| crystal | space group | functional | remark | result |
|---|---|---|---|---|
| GdPt₂In | P6₃/mmc, #194 | MACE-MPA-0 (machine-learned potential) | - | volume of the unit cell 166.8 Å³; number of atoms in the cell 8; volume per atom 20.85 Å³ |
| La₂SbF₂Br | P4mm, #99 | DFT-PBE | - | cell volume V 139.7 Å³; number of formula units Z 1 |
| YGa2 | P6/mmm | DFT-r2SCAN | - | cell volume V 62.49 Å³; number of atoms in the cell 3 |
| DyCuPb | F-43m, #216 | MS-B86bl | - | volume of the unit cell 282.8 Å³; number of atoms in the cell 12 |
| TaPSe | Immm, #71 | DFT-HSE06 | - | cell volume V 206.1 Å³; number of atoms in the cell 12; volume per atom 17.18 Å³ |
| MgMoRh₂ | P4/mmm, #123 | TM | - | conventional cell volume 58.53 Å³; number of formula units Z 1; volume per atom 14.63 Å³ |
| Mn₂TlAs₂ | I4/mmm, #139 | DFT-r2SCAN | - | unit cell volume 222.5 Å³; number of formula units Z 2 |
| Ba₃Ti₂S₇ | I4/mmm, #139 | DFT-PBEsol | - | volume of the unit cell (Z = 2) 558.9 Å³ |
| NbPt₂Zn₃ | P4/mmm, #123 | DFT-r2SCAN | - | volume of the unit cell 88.48 Å³; number of atoms in the cell 6 |
| Os₈Ir | I4/mmm, #139 | DFT-r2SCAN | - | unit-cell volume 264.8 Å³; number of atoms in the cell 18; volume per atom 14.71 Å³ |
| Pd | - | DFT-PBEsol | - | volume of the unit cell 58.06 Å³; number of atoms in the cell 4; volume per atom 14.52 Å³ |
| BaCuIn₃ | I-4m2, #119 | DFT-PBEsol | - | unit cell volume 260.7 Å³; number of formula units Z 2 |
| PbHf2ZrO7 | P21/m | DFT-HSE06 | - | cell volume 318.7 Å³; number of formula units Z 2; volume per atom 14.49 Å³ |
| BaZn₁₃ | Fm-3c, #226 | DFT-r2SCAN | - | cell volume V 1812 Å³; number of atoms in the cell 112; volume per atom 16.18 Å³ |
| HfMo₃N₄ | C2/m, #12 | DFT-r2SCAN | - | volume of the conventional unit cell (Z = 2) 167.6 Å³ |
| ZrWO4 | Pc | PET-MAD-S 1.6 (machine-learned potential) | - | unit-cell volume (12 atoms) 132.6 Å³; volume per atom 11.05 Å³ |
| BaRu₂P₂ | I4/mmm, #139 | DFT-PBEsol | - | unit cell volume (10 atoms) 192.4 Å³ |
| CrRuIrGa | F-43m, #216 | DFT-r2SCAN | not the ground state | cell volume 215.4 Å³; number of atoms in the cell 16 |
| Tl₂Cu₃Se₄ | Fmmm, #69 | MACE-MPA-0 (machine-learned potential) | doubtful: it relaxed to a cell whose proportions differ from the given one's by over 8% | cell volume V 889.7 Å³; number of atoms in the cell 36; volume per atom 24.71 Å³ |
| PbLu₂Se₄ | Pnma, #62 | r2SCAN+rVV10 | - | volume of the conventional unit cell 735.6 Å³; number of atoms in the cell 28 |
| Ru₄Al₃Sn | Pmmm, #47 | DFT-PBEsol | - | cell volume V (8 atoms) 111.8 Å³; volume per atom 13.97 Å³ |
| Ni2Cu3Zn3 | P-62m | DFT-r2SCAN | - | volume of the unit cell (8 atoms) 97.04 Å³ |
| Mo₂Ga₃Al₄ | C2/m, #12 | DFT-r2SCAN | - | unit cell volume 270.9 Å³; number of atoms in the cell 18; volume per atom 15.05 Å³ |
| YNi₄ZnAl₂ | R-3m, #166 | DFT-r2SCAN | - | unit cell volume (hexagonal axes, Z = 3) 341.0 Å³ |
| La₂Zn₅Al₃ | P-4m2, #115 | DFT-r2SCAN | - | unit-cell volume 199.1 Å³; number of formula units Z 1 |
| BiZrO₄ | P2/c, #13 | DFT-r2SCAN | - | volume of the unit cell 328.8 Å³; number of atoms in the cell 24 |
| HfSiC₂ | P3m1, #156 | PET-OMat-S (machine-learned potential) | - | volume of the unit cell (16 atoms) 212.9 Å³; volume per atom 13.31 Å³ |
| Cr3Si | Pm-3n | DFT-PBEsol | - | unit cell volume (8 atoms) 89.12 Å³ |
| CsTmCdTe₃ | Cmcm, #63 | revPBE | - | volume of the unit cell (Z = 4) 979.2 Å³ |
| As₂Sb₂SeSTe₄ | P2/m, #10 | r2SCAN+D3(BJ) | - | volume of the conventional unit cell (10 atoms) 283.4 Å³ |
| ScNiGa₅ | P4/mmm, #123 | DFT-HSE06 | - | unit cell volume 112.8 Å³; number of formula units Z 1; volume per atom 16.11 Å³ |
| Ti₃Cd₃O | Fd-3m, #227 | DFT-PBEsol | - | unit cell volume 1768 Å³; number of formula units Z 16 |